{"formula": "Cu₂GeS₄Sr", "sg": "P3₂21, No. 154", "case": "(101̄0) facet, S termination above Ge, from the bulk band edges", "xc": "HSE06", "surface electron affinity [eV]": 3.1}
{"formula": "SbSe₂", "sg": "C2/m, No. 12", "case": "(001) facet, Se termination above Sb, from the bulk band edges", "xc": "r²SCAN+rVV10", "surface electron affinity [eV]": 4.0}
{"formula": "GaVO4", "sg": "Cmcm", "case": "(110) surface, 4.6 Å film", "xc": "PBEsol", "surface electron affinity [eV]": 6.1}
{"formula": "Al₂Cs₂O₉P₂", "sg": "P1̄, No. 2", "case": "(11̄0) facet, O termination above Cs and P, from the bulk band edges", "xc": "r2SCAN", "surface electron affinity [eV]": 1.4}
{"formula": "CaV2O6", "sg": "C2/m", "case": "(20-1) surface, ending in O over V, from the bulk band edges", "xc": "HSE06", "surface electron affinity [eV]": 5.2}
{"formula": "F₂Ge", "sg": "Pnma, No. 62", "case": "(120) facet, F termination above Ge, from the bulk band edges", "xc": "r²SCAN+rVV10", "surface electron affinity [eV]": 2.9}
{"formula": "2H-AlAuO₂", "sg": "P6₃/mmc, No. 194", "case": "(101̄0) facet, AuO₂ termination above 2 Al, from the bulk band edges", "xc": "r2SCAN", "surface electron affinity [eV]": 4.2}
{"formula": "intermetallic ScVPt₂Sn₂", "sg": "Pmn2₁, No. 31", "case": "(011) facet, Sc termination above Pt, from the bulk band edges", "xc": "r2SCAN", "surface electron affinity [eV]": 3.3}
{"formula": "Cu2CrS4", "case": "neutral Cr vacancy in a sheet, 28-atom cell", "xc": "vdW-DF2", "electron affinity [eV]": 5.8}
{"formula": "Cl₆OSr₄", "sg": "P6₃mc, No. 186", "case": "(213̄0) facet, Cl termination above Cl (out of SrOCl), Cl, half a layer of Sr, Sr, 2 Cl, half a layer of Sr, SrO (out of SrOCl) and Cl, from the bulk band edges", "xc": "r²SCAN+rVV10", "surface electron affinity [eV]": 1.3}
{"formula": "B₆GaO₁₈Sr₆Y", "sg": "R3̄, No. 148", "case": "(32̄1̄2) facet, O termination above O and 2 O, from the bulk band edges", "xc": "HSE06", "surface electron affinity [eV]": 0.6}
{"formula": "CFSr", "sg": "C2/m, No. 12", "case": "(010) facet, 4.1-Å-thick slab", "xc": "LDA", "surface electron affinity [eV]": 1.5}
{"formula": "O₇Si₂Yb₂", "case": "thin film exposing the (110) face, ~11 Å thick, outermost O replaced by Se", "xc": "rMS-RPBEl", "remark": "4f levels left out", "electron affinity [eV]": 2.6}
{"formula": "GeTe2", "sg": "I-42d", "case": "(001) surface, ending in Ge over 2 Te, from the bulk band edges", "xc": "HSE06", "surface electron affinity [eV]": 4.7}
{"formula": "cadmium mercury sulfide (CdHgS₂)", "sg": "P3m1, No. 156", "case": "(112̄0) facet, 6.2-Å-thick slab", "xc": "PBEsol", "surface electron affinity [eV]": 4.3}
{"formula": "rubidium palladium selenide (Rb₂PdSe₂)", "sg": "Immm, No. 71", "case": "(001) facet, Rb termination above PdSe₂, from the bulk band edges", "xc": "HSE06", "surface electron affinity [eV]": 0.9}
{"formula": "AgPS₄Zn", "sg": "Pna2₁, No. 33", "case": "(010) facet, ZnS termination above S, from the bulk band edges", "xc": "r2SCAN", "surface electron affinity [eV]": 3.7}
{"formula": "cadmium bromide (CdBr₂)", "case": "2D form", "xc": "LDA", "electron affinity [eV]": 4.1}
{"formula": "bismuth scandium oxide (BiScO₄)", "sg": "Cmmm, No. 65", "case": "(100) facet, O termination above BiScO₂, from the bulk band edges", "xc": "r2SCAN", "surface electron affinity [eV]": 6.9}
{"formula": "Sn4Se3Te", "case": "sheet, +0.75% biaxial strain in its plane", "xc": "HSE12s", "electron affinity [eV]": 3.2}
{"formula": "Hg₃SeTe₄Zn₂", "sg": "Imm2, No. 44", "case": "(010) facet, 4.4-Å-thick slab", "xc": "PBEsol", "surface electron affinity [eV]": 3.7}
{"formula": "silver hafnium telluride (Ag₂HfTe₃)", "sg": "C2/m, No. 12", "case": "(201̄) facet, Te termination above Te and HfTe, from the bulk band edges", "xc": "HSE06", "surface electron affinity [eV]": 4.2}
{"formula": "Gd2Ti2O7", "sg": "C2/m", "case": "(111) surface, ending in O over GdO, from the bulk band edges", "xc": "HSE06", "surface electron affinity [eV]": 1.5}
{"formula": "Cd2ZnTe3", "sg": "Cc", "case": "(010) surface, ending in CdZnTe2 over Te, from the bulk band edges", "xc": "HSE06", "surface electron affinity [eV]": 4.0}
{"formula": "tin zinc telluride (SnZnTe₂)", "sg": "P6₃mc, No. 186", "case": "2D form, 2 monolayers", "xc": "optB86b-vdW", "remark": "doubtful", "surface electron affinity [eV]": 5.4}
{"formula": "Y2Be2GeO7", "sg": "P-421m", "case": "(101) surface, ending in BeO (out of BeO2) over O (out of BeO2) and YO, from the bulk band edges", "xc": "HSE06", "surface electron affinity [eV]": 1.8}
{"formula": "Na2AuBi", "sg": "Cmcm", "case": "(110) surface, ending in half a plane of Na over Bi, from the bulk band edges", "xc": "HSE06", "surface electron affinity [eV]": 2.9}
{"formula": "La₂O₅Si", "sg": "C2/c, No. 15", "case": "(201̄) facet, half a layer of O termination above O, from the bulk band edges", "xc": "r2SCAN", "surface electron affinity [eV]": 1.1}